Calculated properties

[r2SCAN meta-GGA] Pr2Ni2Hg (Cmmm): unit-cell volume (10 atoms) = 220.9 Å³
[PET-OMat-S (machine-learned potential)] NiCo3Al4 (P4/mmm): unit-cell volume (8 atoms) = 93.73 Å³
[WC] Li3Ag (Fm-3m): unit-cell volume (16 atoms) = 258.7 Å³
[DFT (PBE)] rock-salt NbC (Fm-3m): unit-cell volume = 90.39 Å³, number of formula units Z = 4
[HISS+SOC] Pt2CoNiCu2Al4 (Cm) (remark: doubtful: the cells may be in different spin or electronic states, so their differences needn't come from the stated change): unit-cell volume = 292.0 Å³, number of atoms in the cell = 20, volume per atom = 14.60 Å³
[PBE+U] Ba2La2Ni4O11 (Cmmm): unit-cell volume (Z = 2) = 487.5 Å³
[r2SCAN meta-GGA] B2Si2Ge2AsP (P-4): unit-cell volume (Z = 2) = 263.7 Å³
[Stillinger-Weber (force field)] CdZn4Se4Te (R3m): unit-cell volume (hexagonal axes) = 743.0 Å³, number of formula units Z = 3